Ti4CN3 (Pm-3m) by r2SCAN → absolute Raman efficiency of the dominant peak 0 ×10⁻⁹ per cm per sr, sum of the scattering efficiencies of all Raman lines 0 ×10⁻⁹ per cm per sr
B2 ScCu (#221) by r2SCAN → absolute Raman efficiency of the dominant peak 0 ×10⁻⁹ per cm per sr, sum of the scattering efficiencies of all Raman lines 0 ×10⁻⁹ per cm per sr